Computed values

Task: estimate the r2SCAN result for rhombohedral Rh₄MgYSb₂ [R3̄m, #166].
Answer: electrons per atom (filled shells, Sb 5p) 3.4 and band centre from the Fermi level (filled shells, Sb 5p) -4.64 eV

Task: estimate the PET-MAD-S 1.6 (machine-learned potential) result for tetragonal AlRh₂Ta [P4/mmm, #123] (remark: without LO-TO splitting).
Answer: highest zone-center phonon frequency 333 cm-1

Task: estimate the r2SCAN result for the (112) surface of TiRh4Ga3 [P4/mmm] (ending in TiRh4Ga3 over TiRh4Ga3).
Answer: tensile surface stress averaged over directions 3.8 N/m

Task: estimate the r2SCAN+U result for orthorhombic Cr₄FeF₁₂ [Immm, #71].
Answer: mean Bader charge (Fe) 1.62 e, mean Bader charge (Cr) 1.88 e and mean Bader charge (F) -0.76 e